ZrOSe (space group #198)
functional: r²SCAN
calculated band-gap energy: 2.36 eV

Hg8Se5Te3 (space group #156)
functional: GGA-PBEsol
remark: metallic, and in good metals electrons carry most of the heat; the lattice part leaves out scattering by electrons, so may be too high
frequency of the lowest Γ-point optical mode (negative values denote imaginary frequencies): 11.94 cm-1
mean κ_lat (T = 300 K): 0.588 W/(m·K)
lattice contribution to the thermal conductivity normal to the c axis at 300 K: 0.526 W/(m·K)
κL along the c axis at 300 K: 0.712 W/(m·K)
mean κ_lat of the monoisotopic crystal at T = 300 K: 0.589 W/(m·K)

VCdO3 (space group #62), for T = 300 K
functional: r2SCAN+U
100 × F_cubic/F_harmonic at classical thermal displacements: 16
Γ_4ph as a percentage of Γ_total for heat-carrying phonons: 10
coherence contribution to lattice thermal conductivity in percent: 7

AlPtHo (space group #62)
functional: r²SCAN
total e–ph coupling constant: 0.37
Σλ_ν/λ for the three lowest phonon branches (ν = 1–3): 28 %
Tc (superconducting, no 4f moments): 0.11 K
anisotropic-gap critical temperature with the 4f electrons treated as non-magnetic: 0.13 K
McMillan Tc neglecting 4f magnetic moments: 0.13 K
Tc (Allen-Dynes, no 4f moments): 0.13 K